Calculated properties

[r²SCAN+rVV10] Tl2PbGeCl6 (No. 12): modulus of the germanium nuclear quadrupole coupling e²Qq/h = 3.40 MHz, highest nuclear quadrupole resonance frequency of germanium = 0.537 MHz
[r²SCAN] MgGaAs (No. 5): modulus of the gallium nuclear quadrupole coupling e²Qq/h = 50.4 MHz, highest nuclear quadrupole resonance frequency of gallium = 26.7 MHz, Vzz at the As nucleus = 11.5 ×10²¹ V/m², EFG asymmetry parameter η at the As site = 0.83, modulus of the arsenic nuclear quadrupole coupling e²Qq/h = 86.2 MHz, highest nuclear quadrupole resonance frequency of arsenic = 47.8 MHz
[r²SCAN] TaNbAuC (R3m): modulus of the niobium nuclear quadrupole coupling e²Qq/h = 21.1 MHz, highest nuclear quadrupole resonance frequency of niobium = 3.51 MHz, EFG asymmetry parameter η at the C site = 0.00
[r²SCAN] BaVS3 (Cc): modulus of the vanadium nuclear quadrupole coupling e²Qq/h = 11.2 MHz, highest nuclear quadrupole resonance frequency of vanadium = 2.39 MHz
[r²SCAN] UReB3 (P63/mmc): modulus of the boron nuclear quadrupole coupling e²Qq/h = 0.605 MHz, highest nuclear quadrupole resonance frequency of boron = 0.303 MHz
[r²SCAN] Zr4IrBi2 (No. 140): modulus of the bismuth nuclear quadrupole coupling e²Qq/h = 176 MHz, highest nuclear quadrupole resonance frequency of bismuth = 28.9 MHz
[r²SCAN+rVV10] SrZnPBr (No. 166): modulus of the zinc nuclear quadrupole coupling e²Qq/h = 0.635 MHz, highest nuclear quadrupole resonance frequency of zinc = 0.190 MHz, Vzz at the P nucleus = -2.17 ×10²¹ V/m², EFG asymmetry parameter η at the P site = 0.00, Vzz at the Br nucleus = 2.46 ×10²¹ V/m², EFG asymmetry parameter η at the Br site = 0.00
[r²SCAN] LuNi2SiH (No. 63): modulus of the hydrogen nuclear quadrupole coupling e²Qq/h = 0.062 MHz, highest nuclear quadrupole resonance frequency of hydrogen = 0.047 MHz
[r²SCAN] CaCuPuSe3 (No. 63): modulus of the copper nuclear quadrupole coupling e²Qq/h = 5.57 MHz, highest nuclear quadrupole resonance frequency of copper = 3.08 MHz
[r²SCAN] Sr4Al6MoO16 (No. 119): modulus of the molybdenum nuclear quadrupole coupling e²Qq/h = 1.35 MHz, highest nuclear quadrupole resonance frequency of molybdenum = 0.404 MHz
[r²SCAN] CaNiRhAs2 (No. 129): modulus of the nickel nuclear quadrupole coupling e²Qq/h = 2.52 MHz, highest nuclear quadrupole resonance frequency of nickel = 1.26 MHz, Vzz at the Rh nucleus = -1.97 ×10²¹ V/m², EFG asymmetry parameter η at the Rh site = 0.00
[r²SCAN+U] CaMo2O4 (No. 63): modulus of the molybdenum nuclear quadrupole coupling e²Qq/h = 4.58 MHz, highest nuclear quadrupole resonance frequency of molybdenum = 1.37 MHz
[r²SCAN] Zr3NiS (No. 62): modulus of the sulfur nuclear quadrupole coupling e²Qq/h = 3.48 MHz, highest nuclear quadrupole resonance frequency of sulfur = 1.96 MHz
[r²SCAN] Nb2VGe2 (No. 127): modulus of the vanadium nuclear quadrupole coupling e²Qq/h = 0.252 MHz, highest nuclear quadrupole resonance frequency of vanadium = 0.054 MHz, Vzz at the Ge nucleus = 6.14 ×10²¹ V/m², EFG asymmetry parameter η at the Ge site = 0.13, modulus of the germanium nuclear quadrupole coupling e²Qq/h = 29.1 MHz, highest nuclear quadrupole resonance frequency of germanium = 4.84 MHz
[r²SCAN] TaNbO4 (No. 109): modulus of the niobium nuclear quadrupole coupling e²Qq/h = 15.8 MHz, highest nuclear quadrupole resonance frequency of niobium = 2.60 MHz
[r²SCAN+rVV10] K2CdZnCl6 (No. 148): modulus of the chlorine nuclear quadrupole coupling e²Qq/h = 23.9 MHz, highest nuclear quadrupole resonance frequency of chlorine = 12.0 MHz
[r²SCAN] VNiRhPt (No. 119): modulus of the nickel nuclear quadrupole coupling e²Qq/h = 9.50 MHz, highest nuclear quadrupole resonance frequency of nickel = 4.78 MHz, Vzz at the Rh nucleus = 3.12 ×10²¹ V/m²
[r²SCAN] Ti3BBi (No. 63): modulus of the bismuth nuclear quadrupole coupling e²Qq/h = 247 MHz, highest nuclear quadrupole resonance frequency of bismuth = 38.4 MHz
[r²SCAN] Yb2MgOsO6 (No. 148): modulus of the oxygen nuclear quadrupole coupling e²Qq/h = 3.31 MHz, highest nuclear quadrupole resonance frequency of oxygen = 0.962 MHz
[r²SCAN+rVV10] C14H13BrN2OS (No. 2): modulus of the sulfur nuclear quadrupole coupling e²Qq/h = 34.3 MHz, highest nuclear quadrupole resonance frequency of sulfur = 18.3 MHz, Vzz at the Br nucleus = 74.5 ×10²¹ V/m², EFG asymmetry parameter η at the Br site = 0.06, modulus of the bromine nuclear quadrupole coupling e²Qq/h = 556 MHz, highest nuclear quadrupole resonance frequency of bromine = 278 MHz
[r²SCAN] Cs2KMgF6 (No. 225): modulus of the potassium nuclear quadrupole coupling e²Qq/h = 0.012 MHz, highest nuclear quadrupole resonance frequency of potassium = 0.006 MHz, Vzz at the Mg nucleus = 0.00 ×10²¹ V/m², Vzz at the F nucleus = -2.65 ×10²¹ V/m², EFG asymmetry parameter η at the F site = 0.65
[r²SCAN] Sc2AuZn (No. 123): modulus of the zinc nuclear quadrupole coupling e²Qq/h = 6.62 MHz, highest nuclear quadrupole resonance frequency of zinc = 1.99 MHz
[r²SCAN] HfPd2Al5 (No. 139): modulus of the palladium nuclear quadrupole coupling e²Qq/h = 13.2 MHz, highest nuclear quadrupole resonance frequency of palladium = 3.97 MHz
[r²SCAN+rVV10] KNa2LiBr4 (No. 63): modulus of the sodium nuclear quadrupole coupling e²Qq/h = 0.685 MHz, highest nuclear quadrupole resonance frequency of sodium = 0.345 MHz, Vzz at the Li nucleus = -0.011 ×10²¹ V/m², EFG asymmetry parameter η at the Li site = 0.47, modulus of the lithium nuclear quadrupole coupling e²Qq/h = 0.011 MHz, highest nuclear quadrupole resonance frequency of lithium = 0.006 MHz